Simulation summary

Mg$_{5}$Zr$_{4}$ (I4/mmm, No. 139), (110) in-plane biaxial strain of +1%; r²SCAN+D3(BJ); electronic DOS in a window of about ±0.2 eV centered on the Fermi energy: 0.603 states/eV per atom; E(ε) − E(0): 1.275 meV atom⁻¹; mean in-plane stress (negative in compression): 0.913 GPa
(110)-oriented ZrRuNiIn surface (F$\bar{4}$3m, No. 216), 4.5 Å slab; PBEsol; electronic DOS in a window of about ±0.2 eV centered on the Fermi energy: 0.559 states/eV per atom
TiTaP (Pmmn); PBEsol; electronic DOS in a window of about ±0.2 eV centered on the Fermi energy: 0.543 states/eV per atom; arithmetic mean of the Voigt and Reuss shear moduli: 84.71 GPa; E$_{Hill}$: 220.5 GPa; direction-averaged Drude plasma frequency: 3.458 eV; bulk resistivity × MFP, directional mean: 16.14 10⁻¹⁶ Ω m²; Poisson's ratio (Voigt–Reuss–Hill average): 0.302
Co$_{3}$Mo$_{2}$Al (P4/mmm, No. 123); PBEsol+SOC; electronic DOS in a window of about ±0.2 eV centered on the Fermi energy: 0.505 states/eV per atom